Computed values

r2SCAN meta-GGA predicts that the (011) surface of Rb2GeBr4 in Pnma has a surface energy γ of 0.10 J m⁻².
r2SCAN+rVV10 predicts that a neutral barium-site vacancy in orthorhombic barium bismuth phosphide Ba3BiP in Pnma, orthorhombic (site 8d at 0.19 0.06 0.69, Ba-rich) has a defect formation energy without geometry optimisation of 4.83 eV.